First-principles data

According to SevenNet-0 (machine-learned potential), matlockite-type GdOCl has a ΔE_f of -2.45 eV per atom. As measured, it has a formation enthalpy of -983.7 kJ/mol (tetragonal, 298 K).

According to DFT-PBEsol, half-Heusler SnCoTa has a net magnetic moment μ of 0.00 Bohr magnetons per atom.

At the DFT-PBEsol level, monoclinic InKRb2Br4 (space group P2/m) shows a lowest zone-center optical phonon frequency (negative if imaginary) of 28.56 cm-1, a relative permittivity ε_r (electronic contribution, averaged over directions) of 3.196 and a mean long-wavelength refractive index of 1.788.

According to r2SCAN+rVV10, cubic La2CaSe4 (space group Fd-3m) has a stiffness matrix element C11 of 54.5 GPa, a stiffness matrix element C12 of 43.0 GPa and a stiffness matrix element C44 of 15.8 GPa.

According to DFT (r2SCAN), amorphous W68Ta21Si11 (remark: a learned potential made the glass) has a mass density of 16.8 g/cc.

According to DFT (r2SCAN), rhombohedral AlAgMgBa (space group R3m) has a computed bandgap of 0.00 eV.

According to hybrid DFT (HSE06), monoclinic Fe5O3F7 (space group C2) has a computed bandgap of 1.40 eV.

According to DFT (r2SCAN), monoclinic ReMgSr2O6 (space group C2/m) has a 5d-projected electron count per Re site in the occupied bands of 4.1, an E_F-referenced center of mass of the occupied Re 5d partial DOS of -6.50 eV, a 2p-projected electron count per O site in the occupied bands of 5.1 and an E_F-referenced center of mass of the occupied O 2p partial DOS of -4.65 eV.

According to SCAN+rVV10, orthorhombic InYLaGe (space group Amm2) has a N(E) within ~0.4 eV of E_F of 0.694 states/eV per atom.

At the DFT (r2SCAN) level, tetragonal FeMgY2C (space group P4/mmm) shows a rigidity modulus of 50.2 GPa, an E-modulus of 125 GPa, a Poisson's ratio σ of 0.24, a ρ of 4.60 g/cc, a bulk modulus of 80.9 GPa and an elastic anisotropy (universal index) of 1.3.

At the r2SCAN with HSE06 band edges level, aluminum at the silicon position in beta-Sr2SiO4 (space group P2_1/c) (in the growth that favours it most) shows a formation energy (charge +2, Fermi level at VBM) of 0.12 eV, a formation energy (charge 0, Fermi level at VBM) of 1.13 eV and a formation energy (charge -1, Fermi level at VBM) of 2.50 eV.

According to DFT (r2SCAN), tetragonal Ir2MgO6 (space group P4_2/mnm) has a relative change in cell parameter a (%) for a relative volume change of 1% of 0.40 and a percent change in lattice parameter c per 1% change in volume of 0.21.

At the DFT (r2SCAN) level, orthorhombic Cu2BaAs4 (space group Fddd) shows an imaginary dielectric function ε_2 (interband only) at 3 eV of 12 and an imaginary dielectric function ε_2 (interband only) at 5 eV of 8.4.

According to r2SCAN+rVV10, YCuSnTe3 (space group Pnma) has a m_h* (∥ b) of 0.35 m0, a hole effective mass along [001] of 0.78 m0 and a hole effective mass along the a axis of 1.0 m0.

According to DFT (r2SCAN), Rb2AsF6 (space group Fm-3m) has a modulus of the arsenic nuclear quadrupole coupling e²Qq/h of 0.084 MHz, a highest NQR transition frequency for As of 0.042 MHz, an electric field gradient V_zz at F of 13.2 ×10²¹ V/m² and an electric field gradient asymmetry η at the fluorine nucleus of 0.00.

At the DFT (r2SCAN) level, TaN (space group I41md) shows a convex hull distance ΔE_hull of 60 meV per atom, a cohesive energy per atom of 7.67 eV per atom, a ρ of 15.02 g/cc and a formation enthalpy with spin-orbit coupling of -1.294 eV per atom. In experiments on TaN (hexagonal, P-62m), the cohesive energy is 7.8 eV per atom (atomization enthalpy at 298 K, thermochemical cycle) and the density is 14.1 g/cm³ (directly measured, not X-ray density). In experiments on TaN (phase not stated), the formation enthalpy is -58.2 kcal/mol (298 K).

According to DFT (r2SCAN), tetragonal Pt6RhMg (space group P4/mmm) has a Rh spin moment magnitude (with SOC) of 0.85 μB, a Pt spin moment magnitude (with SOC) of 0.21 μB and a total spin moment M_spin with spin–orbit coupling (SOC) of 2.04 μB per formula unit.

According to hybrid DFT (HSE06), rhombohedral GaY2Lu2N5 (space group R-3m) has an elastic Debye temperature θ_D of 443.9 K.

According to DFT (r2SCAN), monoclinic Zn3NiBa3 (space group C2/m) has a D(E_F) of 0.63 per eV per atom.

According to HSE12s, trigonal B2Al2NP3 (space group P3m1) has a computed bandgap of 0.42 eV.

According to r2SCAN+rVV10, the InSe(0001) (P6_3/mmc)/tetragonal AlInAs2(100) [zincblende (110)] interface has a W_sep of 0.20 J/m², a shortest nearest-neighbour distance across the interface of 3.44 angstrom and an interfacial dipole shift of -0.02 eV.

At the r2SCAN+rVV10 level, WSe5 (space group R3m) shows a computed E_g^dir of 1.02 eV.

According to hybrid DFT (HSE06), Li2Sc2USe6 (space group C2/m) has a computed bandgap of 2.20 eV.

According to DFT (LDA), trigonal ordered Sn0.25Ge0.75 (space group P3m1) (-1% uniaxial strain along [11-20]) has an average volume per atom of 24.9 Å³/atom.

At the DFT (r2SCAN) level, monoclinic Sc6SiSe5 (010) (space group C2/m) (11.5 Å film) shows a N(E) within ~0.2 eV of E_F of 0.584 states/eV per atom.

At the DFT (r2SCAN) level, hexagonal AuSmGe (10-12) (space group P6_3mc) (terminated by Ge over Au and 2 Sm) shows an E_vac − E_F of 3.94 eV.

At the DFT (r2SCAN) level, trigonal MgBaAsH (space group P3m1) shows a ratio of bulk modulus to shear modulus of 1.44, a longitudinal wave velocity of 4.26 km s⁻¹, a shear sound velocity of 2.56 km s⁻¹, an average speed of sound of 2.83 km s⁻¹, a Debye characteristic temperature of 298 K and a κ_ph,min of 0.65 W/m·K.

According to DFT-PBEsol, Co3GaAl3 (space group R-3m) has a ΔE_f of -0.43 eV per atom.

According to rSCAN, InGa4P2N2Sb (space group Cm) (at 7.5 GPa) has a N(E) within ~0.2 eV of E_F of 0.101 states/eV per atom.

At the DFT (r2SCAN) level, orthorhombic ZnCd2I6 (space group Ccce) shows a ΔE_f of -0.72 eV per atom.

According to DFT (r2SCAN), CuAu-ordered GaAs0.5P0.5 (001) (space group P-4m2) (terminated by a half layer of Ga over As, from the bulk band edges) has a surface EA of 3.28 eV.

At the hybrid DFT (HSE06) level, orthorhombic KO4H4F (space group Pbca) shows a computed bandgap of 6.97 eV.